Calculated properties

With GGA-PBE, we obtain for Ta7Ni6C8 (P6/m, #175) a volume of the unit cell (Z = 1) of 240.0 Å³ and a volume per atom of 11.43 Å³.

With PET-OMat-S+D3(BJ) (machine-learned potential), we obtain for Na2MnSnS4 (I-4, #82) (remark: doubtful: it relaxed to a cell whose proportions differ from the given one's by over 8%) a unit-cell volume (16 atoms) of 381.5 Å³.

Calculations on Hf3N4 (I-43d, #220) with PET-MAD-S 1.6 (machine-learned potential) yield a conventional cell volume of 433.1 Å³, a number of formula units Z of 4 and a volume per atom of 15.47 Å³.

Calculations on CaZnSi (Cmcm, #63) with r²SCAN yield a volume of the unit cell (Z = 4) of 252.6 Å³.

Calculations on AuAl (P2_1/m, #11) with GGA-PBE yield a volume of the unit cell of 142.0 Å³, a number of atoms in the cell of 8 and a volume per atom of 17.75 Å³.

Calculations on KLiO8I2 (R-3m) with CHGNet 0.3.0 (machine-learned potential) yield a unit cell volume (hexagonal axes, 36 atoms) of 608.7 Å³ and a volume per atom of 16.91 Å³.

Calculations on NbTaGe (Fmmm) with MACE-MPA-0 (machine-learned potential) yield a cell volume of 417.9 Å³ and a number of atoms in the cell of 24.

Calculations on LaPdBi2 (P4/nmm, #129) with GGA-PBEsol yield a unit cell volume of 210.9 Å³ and a number of formula units Z of 2.